Calculated properties

Q: What does r2SCAN+rVV10 give for Ba6As3P in P21/c, #14?
A: The ΔEf is -1.27 eV per atom.

Task: estimate the DFT (r2SCAN) result for Ni4ZrMg in F-43m, #216.
Answer: temperature coefficient of resistivity at 300 K 0.37 % per K, electrical resistivity at 77 K 3.3 uOhm cm, resistivity of a 8 nm nanowire along the most favorable of the three axes at 300 K 46 uOhm cm, electronic mean free path λ at T = 300 K weighted by contribution to the current 9.2 nm, Drude lifetime τD at T = 300 K 28 fs and electronic thermal conductivity κe at 300 K estimated using the Wiedemann-Franz law 31 W/mK

Q: What does DFT (r2SCAN) give for RhPtCuS4 in Imma, #74 (300 K)?
A: The κ_lat is 19 W/mK, the lattice contribution to thermal conductivity in the isotopically pure limit is 19 W/mK, the κph with boundary scattering for 100 nm grains is 7.7 W/mK, the phononic thermal diffusivity is 8.9 mm²/s, the volumetric specific heat at constant volume is 2.11 MJ/(m³ K) and the heat-capacity-weighted anharmonic linewidth (% of frequency) is 0.54.

Task: estimate the r2SCAN+rVV10 result for Ag2NO3Cl in Pnma, #62.
Answer: net spin moment 0.00 μB/atom

Task: estimate the hybrid DFT (HSE06) result for CdHgSe2 in P-4m2, #115.
Answer: calculated electronic band gap 0.63 eV

Task: estimate the DFT (r2SCAN) result for Be3YAs3 in R-3, #148.
Answer: conduction-band effective mass 0.46 m_0

Q: What does DFT (r2SCAN) give for α-quartz BeF2 in P3121?
A: The occupation n_2p per F atom is 5.6 and the occupied F 2p band center relative to the valence band maximum is -1.69 eV.

Q: What does DFT (r2SCAN) give for Co3La4C5 in C2/m, #12?
A: The product of resistivity and electron mean free path along the least favourable axis is 63.8 ×10⁻¹⁶ Ω m².